First-principles data

Crystal & Symmetry & Functional & Volume of the conventional unit cell [Å³] & Number of atoms in the cell & Volume per atom [Å³] \\
\hline
strontium copper oxide Sr2CuO4 & I4/mmm & r2SCAN & 181.4 & 14 & 12.96 \\